Calculated properties

We ran WC on hexagonal B4 Co6 Lu1 Y1 (#191) (remark: doubtful: it includes the strain energy of another functional's geometry) and found that its energy of mixing from YCo3B2 and LuCo3B2 in the P6/mmm structure is 0.998 meV/atom.